Co4PtNi in P-6m2; HSE06; D(E) averaged from about 0.2 eV below to about 0.2 eV above E_F 0.325 states/eV per atom; electron spin polarization in an energy window around E_F -21.25 %; highest spin moment of any atom 2.313 μ_B
K2S5Sn2 in C2/c, #15; r²SCAN+rVV10 shifted to the HSE06 gap; calculated absorption onset relative to the band gap 0.24 eV; absorption threshold for vertical transitions at α = 10 μm⁻¹ 3.08 eV; α_dir(589 nm) 0.00 per μm; ideal solar cell efficiency for a 0.5 μm thick absorber with direct absorption only 8.6 %
C4H10N4O2 in P21/c; OFR2 (remark: doubtful: it includes the strain energy of another functional's geometry); E_form -0.2 eV atom⁻¹
Co0.79Fe0.11Y0.1 metallic glass; r2SCAN (remark: a learned potential made the glass); c_v (harmonic, 500 K) 0.394 kJ/(kg K); c_v (harmonic, 600 K) 0.398 kJ/(kg K)
RbCdCl3 in Pnma, at 300 K; r²SCAN+rVV10; median phonon mean free path for heat conduction 11 nm; thermal-conductivity-weighted median phonon group velocity 1.6 km s⁻¹; median heat-carrier lifetime 6.5 ps
Hf3InV8 in R3m, #160; r2SCAN; single-crystal elastic constant C11 178 GPa; single-crystal elastic constant C12 78.9 GPa; single-crystal elastic constant C13 79.5 GPa; single-crystal elastic constant C33 174 GPa; single-crystal elastic constant C44 45.9 GPa; single-crystal elastic constant C14 -3.8 GPa
Ca2CoO6Pt in P-1, #2; r²SCAN+U; bulk modulus 167 GPa
P-3m1 PtSe2(0001) on P21/c La2SiO5(10-1); r²SCAN+rVV10 with HSE06 band edges (remark: this method failed a lab check: a barrier's change between two metals on one substrate); n-type barrier height 4.09 eV; p-type barrier height 2.15 eV